Computed values

## orthorhombic NbK3Se4 (Pnma, No. 62), W at the Nb position
r2SCAN+rVV10 with HSE06 band edges results
unpaired electrons (charge +1): 0.00
unpaired electrons (charge 0): 1
unpaired electrons (charge -1): 2

## LiBaAgS2 (Cmme)
DFT (r2SCAN) results
calculated band gap: 1.67 eV

## Be5Te3Se2 (C2), elements: metals
DFT (r2SCAN) results
remark: another defect is cheaper
energy of the cheapest swap of two unlike atoms: 8.69 eV

## I4/mcm Mo5Si3(110) on P3121 GeO2(10-11)
r2SCAN+rVV10 with HSE06 band edges results
remark: this method failed a lab check: a barrier's change between two metals on one substrate
electron barrier: 0.44 eV
hole barrier: 4.99 eV

## rhombohedral TiZn12S13 (R3, No. 146), (52-70) slab
DFT (r2SCAN) results
adsorption energy of whole H2 in r2SCAN: -0.40 eV

## orthorhombic Mg2AlO5B (Pbam, No. 55)
DFT (r2SCAN) results
vibrational free energy (50 K): 97 meV/atom
vibrational free energy (100 K): 96 meV/atom
vibrational free energy (200 K): 93 meV/atom
vibrational free energy (298 K): 84 meV/atom
vibrational free energy (600 K): 26 meV/atom
vibrational free energy (1000 K): -102 meV/atom

## hexagonal In3Y5 (P63/mcm, No. 193)
DFT (r2SCAN) results
nearest neighbours (Y–In): 3.16 Å

## Ta2O5 (Pmmn)
DFT (r2SCAN) results
highest mode slope: 7.3 cm-1/GPa
highest mode Gruneisen parameter: 1.55
bulk modulus: 214 GPa

## monoclinic In2BaP2 (P21/m, No. 11)
HSE06 + spin-orbit coupling results
undoped conductivity over relaxation time (600 K): 0.00049 ×10¹⁸ per Ω m s
undoped conductivity over relaxation time (900 K): 0.018 ×10¹⁸ per Ω m s

## monoclinic Mn2Na3Te4 (C2/c, No. 15)
r2SCAN+rVV10 results
field gradient Vzz (Mn): 4.11 ×10²¹ V/m²
field gradient's asymmetry (Mn): 0.14
quadrupole coupling size (Mn): 32.8 MHz
highest NQR line (Mn): 9.80 MHz

## ullmannite-type PdSbS (P213)
DFT (r2SCAN) results
field gradient Vzz (Sb): 23.6 ×10²¹ V/m²
field gradient's asymmetry (Sb): 0.00
quadrupole coupling size (Sb): 310 MHz
highest NQR line (Sb): 93.0 MHz
field gradient Vzz (S): 5.15 ×10²¹ V/m²
field gradient's asymmetry (S): 0.00

## cubic GaAgK2H6 (Fm-3m, No. 225), (211) slab
r2SCAN+rVV10 results
surface energy: 0.36 J/m²

## HfTiPd2 (P4/mmm)
DFT (r2SCAN) results
interband ε2 (3 eV): 8.8
interband ε2 (5 eV): 12

## trigonal In2Pt4La3Ge2 (P-3m1, No. 164)
DFT (r2SCAN) results
unscreened plasma energy of free electrons: 3.28 eV
least unscreened plasma energy over polarisations: 1.15 eV
lowest plasmon: 13.27 eV
plasmonic quality −ε1/ε2 at 633 nm: 0.31
sunlight absorbed by an opaque piece: 42 %
daylight through a 10 nm film: 35 %

## monoclinic RbPCl4 (C2/m, No. 12)
r2SCAN+rVV10 results
volume: 31.7 Å³ per atom

## cubic Cr4InCuSe8 (F-43m, No. 216)
DFT (r2SCAN) results
magnetic moment: 0.86 μB per atom

## orthorhombic Al2Te5 (Cmc21, No. 36)
r2SCAN+rVV10 and r2SCAN results
remark: signs depend on the cell's orientation
piezoelectric stress coefficient (e15): 1.00 C/m²
piezoelectric stress coefficient (e24): 0.06 C/m²
piezoelectric stress coefficient (e31): 0.04 C/m²
piezoelectric stress coefficient (e32): 0.00 C/m²
piezoelectric stress coefficient (e33): 0.09 C/m²

## tetragonal ZnRuSrP (P4/nmm, No. 129), neutral vacant Sr site, 32 atoms/cell
HSEsol results
density of states within about 0.4 eV of the Fermi level: 0.355 states/eV per atom

## B2 strontium sulfide, p-type carriers
HSE06 + spin-orbit coupling results
highest power factor over relaxation time (300 K): 14 ×10¹⁰ W/(m K² s)
highest power factor over relaxation time (600 K): 40 ×10¹⁰ W/(m K² s)
highest power factor over relaxation time (900 K): 84 ×10¹⁰ W/(m K² s)

## orthorhombic ordered Ba0.375Sr0.375Ca0.25 (Immm, No. 71)
DFT (r2SCAN) results
cohesive energy: 1.93 eV/atom
density: 2.76 g/cm³

## Gd3InS6 (Pnnm)
r2SCAN shifted to the HSE06 gap results
refractive index at long wavelengths: 2.70
electronic permittivity: 7.27
refractive index at 589 nm: 2.96
birefringence at long wavelengths: 0.073
birefringence at 589 nm: 0.153
onset of direct absorption at 1 per μm: 2.38 eV

## NbMoCu2Al4 (C222)
r2SCAN+SOC results
density of states within about 0.4 eV of the Fermi level: 0.573 states/eV per atom
energy relative to the P-4m2 order: -3.295 meV/atom

## spinel cadmium aluminate, (311) slab
DFT (r2SCAN) results
remark: may be polar
surface energy: 1.47 J/m²

## Sc3Zr2Cu3 (Immm)
DFT (r2SCAN) results
electrons per atom (filled shells, Sc 3d): 1.9
band centre from the Fermi level (filled shells, Sc 3d): -1.75 eV
electrons per atom (filled shells, Zr 4d): 3.3
band centre from the Fermi level (filled shells, Zr 4d): -1.53 eV
electrons per atom (filled shells, Cu 3d): 9.7
band centre from the Fermi level (filled shells, Cu 3d): -3.31 eV